Within r²SCAN, Sr3Ce2NpN6 in C2/m, no. 12 is found to have a cell volume of 408.7 Å³, a number of formula units Z of 2 and a volume per atom of 17.03 Å³.

CsCuClBr in Cmcm, no. 63 was studied in GGA-PBEsol, where its cell volume (16 atoms) equals 464.5 Å³.